Calculated properties

## Ru(0001)–LiTaO3(10−10) interface
r2SCAN+rVV10 results
vertical distance across the interface: 2.09 Å

## Ru2CoPt4Ag (space group P4/mmm)
PBEsol results
E_f: 0.2 eV per atom

## Sn2BaTe3 (space group C2/c, No. 15)
HSE06 results
calculated minimum direct energy gap: 1.27 eV
calculated energy gap including spin-orbit interaction: 1.13 eV
calculated minimum direct band gap with spin-orbit coupling: 1.13 eV

## PtPd3Ba2As4 (space group P-4m2, No. 115)
r2SCAN results
reflectance at 450 nm: 28 %
reflectance at 550 nm: 41 %
reflectance at 633 nm: 54 %
reflectance at 650 nm: 56 %

## GaSrBaGe (space group Amm2, No. 38)
r2SCAN results
main component Vzz of the EFG tensor at Ge: -6.05 ×10²¹ V/m²
electric field gradient asymmetry η at the germanium nucleus: 0.34
magnitude of the Ge quadrupole coupling constant: 28.7 MHz
max. NQR freq. (Ge): 4.73 MHz

## CoLa2Ge3 (space group P6/mmm, No. 191)
r2SCAN results
normalized volume derivative of the magnetic moment, (V/M)(dM/dV): 1.56
bulk modulus of elasticity: 80.8 GPa

## TlHgAs3O6 (space group R3, No. 146)
PBEsol results
frequency of the lowest Γ-point optical mode (negative values denote imaginary frequencies): 38.04 cm-1
⟨ε∞⟩: 4.691
direction-averaged n(0): 2.166
double refraction (ne − no): -0.150

## BiIn3Mg4 (space group Pmma, No. 51)
r2SCAN results
shear modulus of elasticity: 8.8 GPa
tensile modulus: 24.7 GPa
Poisson coefficient: 0.41
calculated density: 5.65 g/cm^3
bulk modulus of elasticity: 44.8 GPa
universal anisotropy index A^U: 0.07

## Zr6FeBr14 (space group Cmce, No. 64)
r2SCAN+rVV10 results
avg. Bader vol. (Fe): 22.1 Å³
avg. Bader vol. (Zr): 14.0 Å³
avg. Bader vol. (Br): 34.6 Å³

## β-V2Mn2O7
r2SCAN+U results
main component Vzz of the EFG tensor at Mn: 2.65 ×10²¹ V/m²
electric field gradient asymmetry η at the manganese nucleus: 0.33
magnitude of the Mn quadrupole coupling constant: 21.1 MHz
max. NQR freq. (Mn): 6.21 MHz
main component Vzz of the EFG tensor at V: 6.77 ×10²¹ V/m²
electric field gradient asymmetry η at the vanadium nucleus: 0.16

## Pm-3n Nb3Ge(110) on Fd-3m Ca2Nb2O7(110)
r2SCAN+rVV10 results
remark: this method failed a lab check: work of separation
W_sep: 2.36 J m⁻²

## Fe2VY (space group P4/mmm, No. 123)
r2SCAN results
number of electrons in occupied 4d states per Y atom: 2.5
centre of gravity of the occupied Y 4d states with respect to the Fermi energy: -1.62 eV
number of electrons in occupied 3d states per V atom: 3.9
centre of gravity of the occupied V 3d states with respect to the Fermi energy: -2.14 eV
number of electrons in occupied 3d states per Fe atom: 6.7
centre of gravity of the occupied Fe 3d states with respect to the Fermi energy: -2.67 eV

## CuNiCo (space group P3m1, No. 156)
r2SCAN results
avg. Bader vol. (Co): 10.8 Å³
avg. Bader vol. (Ni): 11.0 Å³
avg. Bader vol. (Cu): 11.0 Å³

## BiSbCl6 (space group P1, No. 1)
r2SCAN+rVV10 shifted to the HSE06 gap results
principal refractive index at 589 nm (24° from b): 2.04
refractive index at 589 nm at 31° to the c axis: 2.17
index of refraction at 29° to the a-axis for a wavelength of 589 nm: 2.23

## Mg2SnSiN4 (space group I-42m), -0.5% uniaxial strain along [001]
HSE06 results
V/N: 12 Å³ per atom

## Cu2Ca3O4Cl2 (space group I4/mmm, No. 139)
r2SCAN results
hull distance: 0.0 meV atom⁻¹
cohesive energy: 4.77 eV per atom
calculated density: 4.00 g/cm^3

## CeAuCd (space group P-62m)
r2SCAN results
magnetic moment at the Ce site: 1.05 μB

## PdAuSb4 (space group P4/mmm)
MS-B86bl results
E_f: -0.2 eV per atom

## Co10GeB3 (space group Fm-3m, No. 225)
r2SCAN results
remark: has imaginary modes
largest imaginary phonon frequency: -191 cm-1
maximum phonon frequency: 603 cm-1

## WI6 (space group P-31m, No. 162)
HSE06 results
calculated electronic band gap: 0.1 eV

## CrBaNaF6 (space group P312, No. 149)
r2SCAN+U results
density of states effective mass for electrons: 9.6 m₀
conduction-band effective DOS at 300 K: 7.4e+20 cm^-3
E(next same-spin CB) − E(lowest CB): 0.01 eV
energy offset to the CBM of the other spin channel: 0.89 eV
mh: 40 m₀
DOS effective mass m*_DOS (holes): 23 m₀

## Ba3Se2Te (space group P-3m1, No. 164)
GLLB-SC results
calculated minimum direct band gap: 3.772 eV

## TlBiVI6 (space group P312)
r2SCAN+U+rVV10 results
nearest-neighbour V–I distance: 2.88 Å
nearest-neighbour Bi–I distance: 3.08 Å
nearest-neighbour Tl–I distance: 3.42 Å

## HgCl2 (space group Pnnm, No. 58)
HSE06+D3 results
highest Γ-point phonon frequency without LO–TO splitting (HSE06): 367 cm-1
HSE06-calculated ratio of the strongest infrared line's strength to the summed strength of all lines: 34 %
integrated molar absorption coefficient of the strongest IR line at the HSE06 level: 75 km/mol per formula unit
summed intensity of all IR-active modes per unit volume with the HSE06 hybrid functional: 2.70 km/mol per Å³
wavenumber of the most intense infrared band calculated with HSE06: 367 cm-1

## Sr2ZnN2 (space group I4/mmm), interstitial Sr, in the growth that favours it most
r2SCAN with HSE06 band edges results
energy of formation for net charge +2 with the electron chemical potential at the VBM: 1.58 eV

## SnPtYLi (space group F-43m, No. 216)
r2SCAN results
shear modulus of elasticity: 55.1 GPa
tensile modulus: 140 GPa
Poisson coefficient: 0.27
calculated density: 9.03 g/cm^3
bulk modulus of elasticity: 102 GPa
universal anisotropy index A^U: 0.52

## scheelite LuNbO4 (space group I41/a)
r2SCAN+rVV10 results
hole conductivity effective mass (directional harmonic mean): 2.007 m₀

## TlGeGaF6 (space group P3)
r2SCAN results
frequency of the lowest Γ-point optical mode (negative values denote imaginary frequencies): 21.29 cm-1
⟨ε∞⟩: 2.588
direction-averaged n(0): 1.609
double refraction (ne − no): -0.049

## Sn3In2S7 (space group P2_1/m, No. 11)
r2SCAN results
bulk modulus divided by modulus of rigidity: 1.64
longitudinal sound velocity vL: 3.81 km s⁻¹
sound velocity vT (shear mode): 2.21 km s⁻¹
mean sound speed: 2.45 km s⁻¹
Debye characteristic temperature: 256 K
theoretical minimum κL: 0.56 W/(m·K)

## a-Si64H36 (density 2.053 g/cm³)
r2SCAN with HSE06's shift results
remark: a learned potential made the glass; this method failed a lab check: refractive index
refractive index at a wavelength of 633 nm: 3.479

## Ga3AgY3Ge2 (space group P-62m, No. 189)
r2SCAN results
number of electrons in occupied 4d states per Y atom: 2.1
centre of gravity of the occupied Y 4d states with respect to the Fermi energy: -2.67 eV
number of electrons in occupied 4d states per Ag atom: 9.7
centre of gravity of the occupied Ag 4d states with respect to the Fermi energy: -5.96 eV
number of electrons in occupied 4s states per Ga atom: 1.2
centre of gravity of the occupied Ga 4s states with respect to the Fermi energy: -6.57 eV

## ScHgRbF6 (space group P312, No. 149), uniaxial strain ε = -1.2% along [11-20]
r2SCAN results
frequency of the lowest Γ-point optical mode (negative values denote imaginary frequencies): 39.95 cm-1
⟨ε∞⟩: 2.140
direction-averaged n(0): 1.463